First-principles data

Within DFT (r2SCAN), MnCo4Al3 (space group Pmmm, orthorhombic) is found to have an atomic volume of 11.5 A^3/atom.
Within r²SCAN+rVV10 with HSE06 band edges, the point defect V_H in C6H3Cl2OTl (space group P2_1/c, monoclinic) (4e (0.14, 0.68, 0.57), μ_i from equilibrium with the host's decomposition phases) is found to have an E_f(q = 0, E_F = E_VBM) of 2.05 eV and an E_f(q = -1, E_F = E_VBM) of 3.56 eV.
Within DFT (r2SCAN), CaLa3Ru (space group Pmmm, orthorhombic) is found to have a reflection dip wavelength λ_dip of 400 nm and a dip reflectance of 49 %.
Sc2S3 (space group C2/m) was studied in PET-OMAD-S (machine-learned potential), where its heat of formation equals -1.99 eV/atom. As measured, Sc2S3 (Fddd) has a formation enthalpy of -1171.5 kJ/mol (298 K).
Within r²SCAN with HSE06 band edges, the point defect F_S in Ag2AlBS4 (space group I-4, tetragonal) is found to have an unpaired electron number in the q = +1 state of 0.00, an unpaired electron number in the q = 0 state of 1, an unpaired electron number in the q = -1 state of 0.00 and an unpaired electron number in the q = -3 state of 0.00.
SnTe2 (space group Pa-3, cubic) (biaxial ε_∥ = +3%, (111) plane) was studied in AM05, where its atomic volume equals 35.5 A^3/atom.
Nb4GaSnC2 (space group P-6m2, hexagonal) was studied in DFT (r2SCAN), where its number of electrons in occupied 5s states per Sn atom equals 1.3, its occupied Sn 5s band centre relative to E_F equals -8.12 eV, its number of electrons in occupied 5p states per Sn atom equals 2.7, its occupied Sn 5p band centre relative to E_F equals -3.89 eV, its number of electrons in occupied 2p states per C atom equals 3.1 and its occupied C 2p band centre relative to E_F equals -4.73 eV.
Within DFT (r2SCAN), Y5RuSn2 (space group Pnma, orthorhombic) is found to have a heat of formation of -0.69 eV/atom.
Within DFT (PBEsol), AuAlS2 (space group P4_2/m, tetragonal) is found to have a frequency of the lowest Γ-point optical mode (negative values denote imaginary frequencies) of 49.17 1/cm, a ⟨ε_∞⟩ of 4.900, a zero-frequency electronic refractive index (directional average) of 2.213 and an optical birefringence (extraordinary minus ordinary) of 0.051.
C12H12Br2N2Zn (01-2) (space group P-1, triclinic) (Br-terminated, with H beneath, from the bulk band edges) was studied in hybrid DFT (HSE06), where its VBM depth below vacuum equals 7.15 eV.
Sc2RhAs2 (space group P6_3/mmc, hexagonal) was studied in DFT (r2SCAN), where its atomic volume equals 18.2 A^3/atom.
MgRh2Si (space group P4/mmm) was studied in DFT (r2SCAN), where its principal component of the electric field gradient at the magnesium site equals 0.53 ×10²¹ V/m², its electric field gradient asymmetry η at the magnesium nucleus equals 0.00, its unsigned quadrupole coupling constant (QCC) of Mg equals 2.54 MHz, its highest nuclear quadrupole resonance frequency of magnesium equals 0.761 MHz, its principal component of the electric field gradient at the rhodium site equals 0.45 ×10²¹ V/m² and its electric field gradient asymmetry η at the rhodium nucleus equals 0.00.
Within r²SCAN+rVV10 shifted to the HSE06 gap, SmTbGeCl2 (space group P3m1, trigonal) is found to have a real part of the refractive index at 589 nm with the electric field perpendicular to c of 1.68 and a refractive index for 589 nm light polarised parallel to the c-axis of 3.15.
Cs4VS4 (space group P4_2/nmc, tetragonal) was studied in r²SCAN+rVV10, where its on-site magnetic moment m_V equals 0.88 Bohr magnetons.
Within r²SCAN+rVV10, ZnAlSnOx glass (Zn:Al:Sn = 74:18:8) (remark: a learned potential made the glass; this method failed its lab check; its conductivities tend to be low) is found to have a k_AF (T = 300 K) of 0.730 W/m-K and a D_th at room temperature of 0.281 mm²/s.
Within DFT (PBEsol), Cr7Ge (space group P-4m2, tetragonal) is found to have a K_0 of 221 GPa.